Simulation summary

compound & symmetry & system & functional & result \\
\hline
YAuGe & P63mc & - & DFT-r2SCAN & interband ε2 (3 eV) 12; interband ε2 (5 eV) 8.5 \\
Cm2AuP2O & C2/m & - & DFT-r2SCAN & states at the Fermi level 0.033 per eV per atom \\
Ge6Se5Te & C2/m & ε_[010] = +0.5%, uniaxial & MACE-MPA-0 (machine-learned potential) & energy relative to the unstrained cell 0.097 meV/atom; uniaxial stress, positive in tension 0.260 GPa \\
SmB3O6 & C2/c & p-type carriers & r2SCAN with spin–orbit coupling & Seebeck coefficient at 300 K (doping 1e+18 per cm³) 656 μV/K; Seebeck coefficient at 300 K (doping 1e+19 per cm³) 458 μV/K; Seebeck coefficient at 300 K (doping 1e+20 per cm³) 264 μV/K; Seebeck coefficient at 300 K (doping 1e+21 per cm³) 102 μV/K \\
Na2AgPbCl6 & R3 & - & DFT-HSE06 & density of states within about 0.4 eV of the Fermi level 0.205 states/eV per atom \\
CuGeSiP3 & - & film with its surfaces parallel to the (010) planes, slab thickness of about 8 Å, indexed in the ordered cell, P atoms nearest the surface replaced with As & DFT-r2SCAN & electron affinity 5.07 eV \\
YIrGa & Pnma & (101) surface, ending in YIr over Y & DFT-r2SCAN & work function 3.31 eV \\
Fr3P2 & C2/c & - & r2SCAN+rVV10 & volume 39.7 Å³/atom \\